Simulation summary

Within r²SCAN+rVV10 with HSE06 band edges, Si_{Sb} in orthorhombic diantimony triselenide (Wyckoff 4c, x = 0.36, y = 0.25, z = 0.96, in the chemical potential limit that most favors the defect) is found to have a formation energy ΔEf with the Fermi level at the center of the bandgap of 0.96 eV. Within r²SCAN+rVV10 with HSE06 band edges, Cd_{Te} in cubic ordered Mg0.25Cd0.75Te (space group P-43m) (remark: further charges may be stable) is found to have a ZPL position for hole capture by a center of charge +1 of 1.00 eV, a lattice relaxation energy for hole capture by the +1 charge state of 0.42 eV, an average phonon energy ⟨ħω⟩ for hole trapping at a defect of charge +1 of 12 meV, a classical hole capture barrier from the configuration coordinate diagram (initial charge +1) of 0.21 eV, an Eem (radiative h⁺ capture, initial charge +1) of 0.59 eV and a 300 K emission peak width (FWHM) for capture of a VBM hole by the +1 charge state of 0.35 eV. CsCl-type ruthenium monoaluminide (ε_biax = +1.5% in the (110) plane) was studied in PET-MAD-S 1.6 (machine-learned potential), where its E_strained − E_unstrained equals 6.861 meV per atom and its half-trace of the in-plane stress tensor (compression negative) equals 5.342 GPa. Within r2SCAN meta-GGA, AgGaCr2O8 (space group P-3) (remark: has imaginary modes) is found to have an ion-clamped dielectric constant of 4.26, a refractive index of 2.07, a birefringence δ of 0.232, an electronic zero-frequency reflectivity R(0) of 0.121, an electronic polarizability volume of 20.0 Å³ per formula unit and a frequency of the highest polar LO mode of 1041 1/cm. monoclinic C10H6N12O8 (space group P2_1/c) was studied in r²SCAN+rVV10, where its formation energy from the elements equals 0.1 eV per atom. Within r2SCAN meta-GGA, cubic Ca3CdO4 (space group Pm-3m) is found to have a theoretical minimum direct band gap of 2.52 eV. Within r2SCAN meta-GGA, cubic CuIr2Te4 (space group Fd-3m) is found to have a formation energy from the elements of -0.3 eV per atom. tetragonal Ra2MnTaO6 (space group I4/mmm) was studied in r²SCAN+U, where its formation energy from the elements equals -3.0 eV per atom. Within r²SCAN + SOC, electrons in MgGa2Te4 (space group I-4) is found to have a thermoelectric power at 600 K and a carrier density of 1e+18 cm⁻³ of -574 μV/K, a thermoelectric power at 600 K and a carrier density of 1e+19 cm⁻³ of -378 μV/K, a thermoelectric power at 600 K and a carrier density of 1e+20 cm⁻³ of -203 μV/K and a thermoelectric power at 600 K and a carrier density of 1e+21 cm⁻³ of -92 μV/K. Within r²SCAN+rVV10, monoclinic ordered RuAs0.5P0.5 (space group P2_1/m) is found to have an atomic volume of 14 Å³/atom. Within r2SCAN meta-GGA, trigonal NaPdTeO6 (space group P-31c) is found to have a density of states at the Fermi energy including spin-orbit interaction of 0.51 per eV per atom. Within r2SCAN meta-GGA, tetragonal CaZrPd2 (space group P4/mmm) is found to have a mean atoms-in-molecules (AIM) basin volume for Ca of 14.5 Å^3, a mean atoms-in-molecules (AIM) basin volume for Zr of 14.0 Å^3 and a mean atoms-in-molecules (AIM) basin volume for Pd of 27.0 Å^3.